Simulation summary

MgLi2SiS4 (Ama2) | HSE06 (remark: doubtful: it includes the strain energy of another functional's geometry) | energy relative to the ordered I-42m structure 202.6 meV atom⁻¹
Ca3Au2Ge (Cmmm) | r2SCAN | width of the hyperbolic region 0.00 eV | mean interband ε″ (800–2500 nm) 30
Nb3WTe6Se2 (Imm2) | r2SCAN+rVV10 | N(EF) including spin-orbit coupling 0.42 per eV per atom
PdIBr4 (P-1) | r2SCAN+rVV10 | conduction-band effective mass at 2° from [1−11] 0.67 m0 | conduction-band effective mass at 23° from [11−1] 4.9 m0 | conduction-band effective mass at 17° from [011] 17 m0
copper (100) (Fm-3m)/disilicon dinitride oxide (110) (Cmc2_1) stack | r2SCAN+rVV10 | shortest interfacial contact distance 2.02 Å | interface dipole -0.563 eV
YPd3 (100) (Pm-3m)/hafnium silicate (110) (I4_1/amd) stack | r2SCAN+rVV10 | shortest interfacial contact distance 2.19 Å | interface dipole -0.526 eV
BiAlS3 (P2_1/c), 600 K | r2SCAN+rVV10 | cubic force at classical thermal amplitudes (% of harmonic) 23 | four-phonon share of heat-carrying phonon scattering in per cent 12 | Wigner coherence term as a percentage of total κL 27
Cs2PbNb6Cl18 (R-3) | r2SCAN+rVV10 | hole effective mass mh* in the (001) plane 14 m0 | c-axis hole mass mh,c 5.1 m0